DFT results

At the DFT (r2SCAN) level, Mn₂FeCoNi₂ in #99 shows an ε_misfit for the best simple lattice match to MgAl₂O₄(001) without symmetry breaking of 1.3 %.